First-principles data

Q: What does DFT-r2SCAN give for La2BeSiO6 [C2, no. 5]?
A: The total spin moment is 0.00 μB/formula unit.

Task: estimate the DFT-r2SCAN result for PrFe4P12 [Im-3] (remark: 4f moments left out).
Answer: total spin moment 0.00 μB/formula unit

Q: What does r2SCAN+rVV10 give for TlIn3I4 [Pmm2, no. 25]?
A: The total spin moment is 0.00 μB/formula unit.

Q: What does DFT-r2SCAN give for NaMgScWO6 [P21, no. 4]?
A: The total spin moment is 0.00 μB/formula unit.

Q: What does DFT-r2SCAN give for ZnMnZrS4 [Imma, no. 74]?
A: The total spin moment is 0.00 μB/formula unit.